First-principles data

CdMgSn$_2$O$_6$ in R3
functional: PBE+D3(BJ)
volume of the conventional unit cell (hexagonal axes): 376.3 Å³
number of formula units Z: 3

NiAlPSe in R3m
functional: PET-OMat-S (machine-learned potential)
volume of the conventional unit cell (hexagonal axes, Z = 3): 238.1 Å³
volume per atom: 19.84 Å³

AsSb$_2$Te$_4$ in R-3m
functional: rVV10
volume of the conventional unit cell (hexagonal axes): 674.2 Å³
number of atoms in the cell: 21
volume per atom: 32.10 Å³

Zr2Ni in I4/mcm
functional: r²SCAN
volume of the conventional unit cell: 219.5 Å³
number of atoms in the cell: 12
volume per atom: 18.29 Å³

GaSi$_4$C$_4$N in R3m
functional: r²SCAN
volume of the conventional unit cell (hexagonal axes): 315.0 Å³
number of atoms in the cell: 30

CuAu$_5$Sn$_4$ in I4
functional: r²SCAN
volume of the conventional unit cell (Z = 2): 415.2 Å³
volume per atom: 20.76 Å³

ZrTi$_2$Pt$_3$Si$_3$ in P3m1
functional: HSE
volume of the conventional unit cell: 156.6 Å³
number of atoms in the cell: 9

Sr2NiPt3SiGe3 in P-4m2
functional: r²SCAN
volume of the conventional unit cell (10 atoms): 188.8 Å³

BaMgN$_{12}$ in F222
functional: DFT-LDA
volume of the conventional unit cell: 727.9 Å³
number of atoms in the cell: 56

TiTaMoCo$_9$ in P4mm
functional: EAM (force field)
volume of the conventional unit cell (12 atoms): 149.0 Å³

Co2Zn in Cmcm
functional: r²SCAN
volume of the conventional unit cell: 140.4 Å³
number of formula units Z: 4
volume per atom: 11.70 Å³

MnZnF4 in P21/c
functional: MACE-MPA-0 (machine-learned potential)
remark: not the ground state
volume of the conventional unit cell: 158.4 Å³
number of atoms in the cell: 12
volume per atom: 13.20 Å³

spinel ZnCo$_2$O$_4$
functional: r²SCAN+U+rVV10
volume of the conventional unit cell: 520.8 Å³
number of atoms in the cell: 56
volume per atom: 9.300 Å³

MoCoB$_3$ in Cmcm
functional: r²SCAN
volume of the conventional unit cell (20 atoms): 166.0 Å³
volume per atom: 8.300 Å³

Ti3NbFe in C2/m
functional: MACE-MPA-0 (machine-learned potential)
volume of the conventional unit cell: 312.6 Å³
number of formula units Z: 4

Sr$_2$ZnN$_2$ in I4/mmm
functional: GGA-PBEsol
volume of the conventional unit cell: 186.1 Å³
number of formula units Z: 2

Ta$_2$W$_4$Ru in R-3m
functional: SOGGA
volume of the conventional unit cell (hexagonal axes): 331.8 Å³
number of atoms in the cell: 21

KYO$_2$ in R-3m
functional: GGA-PBE
volume of the conventional unit cell (hexagonal axes): 196.6 Å³
number of formula units Z: 3
volume per atom: 16.38 Å³

NaRu2Ga2C in P4/mmm
functional: r²SCAN
volume of the conventional unit cell: 92.34 Å³
number of formula units Z: 1
volume per atom: 15.39 Å³

cubic KCdF3 in Pm-3m
functional: RPBE
volume of the conventional unit cell: 93.23 Å³
number of formula units Z: 1

SnSb2Te4 in C2/m
functional: GGA-PBE
remark: doubtful: the cells may differ in a second way, such as a distortion that only some of them made, so their differences needn't come from the stated change
volume of the conventional unit cell: 451.3 Å³
number of formula units Z: 2

Al2SeSTe in Cc
functional: GGA-PBEsol
volume of the conventional unit cell: 527.0 Å³
number of formula units Z: 4

MgZn$_3$Se$_4$ in Pm-3m
functional: SevenNet-l3i5 (machine-learned potential)
volume of the conventional unit cell: 158.5 Å³
number of formula units Z: 1
volume per atom: 19.82 Å³

NbCo$_2$Zn in Fm-3m
functional: TM
volume of the conventional unit cell (16 atoms): 201.6 Å³

SnSb$_2$TeSe$_3$ in P1
functional: r²SCAN+rVV10
volume of the conventional unit cell (Z = 3): 602.0 Å³

delafossite AuAlO$_2$ in R-3m
functional: PBE+U
volume of the conventional unit cell (hexagonal axes, 12 atoms): 139.5 Å³

LaRuSi in P4/nmm
functional: GGA-PBEsol
volume of the conventional unit cell: 124.6 Å³
number of formula units Z: 2
volume per atom: 20.77 Å³

Ag2CuAl4 in Imm2
functional: r²SCAN
volume of the conventional unit cell: 217.1 Å³
number of atoms in the cell: 14

TiMoC in R3m
functional: SevenNet-l3i5 (machine-learned potential)
volume of the conventional unit cell (hexagonal axes): 114.1 Å³
number of formula units Z: 3

Th2PbC in R-3m
functional: r²SCAN
volume of the conventional unit cell (hexagonal axes, 12 atoms): 306.8 Å³

AuAl in P6$_3$/mmc
functional: PET-OMat-S (machine-learned potential)
volume of the conventional unit cell: 75.60 Å³
number of atoms in the cell: 4

Y$_2$AsTe in R3m
functional: SCAN+rVV10
volume of the conventional unit cell (hexagonal axes, 12 atoms): 322.1 Å³